Calculated properties

Crystal & Space group & Method & Result \\
\hline
MgHfZr4N6 & Cmmm, #65 & r2SCAN & unit-cell volume 281.5 Å³; number of formula units Z 2; volume per atom 11.73 Å³ \\
Au3AsS4 & Pmn2_1, #31 & r2SCAN+D4 & unit-cell volume (16 atoms) 384.0 Å³ \\